DFT results

formula & space group & theory & optical absorption edge at 1 μm⁻¹ (direct transitions only) [eV] & theoretical E$_{onset}$ − E$_g$ [eV] & optical absorption edge at 10 μm⁻¹ (direct transitions only) [eV] & optical absorption coefficient for vertical transitions at a wavelength of 589 nm [per μm] & ideal solar cell efficiency η (thickness L = 0.5 μm, direct absorption) [%] \\
\hline
NiFe2Br8 & C2/m & r2SCAN+U+rVV10 shifted to the HSE06 gap & 2.82 & 0.09 & 2.96 & 0.00 & 6.6 \\
Pb$_2$BrF$_3$ & No. 12 & r2SCAN shifted to the HSE06 gap & 4.69 & 0.09 & 5.10 & 0.00 & 0.0 \\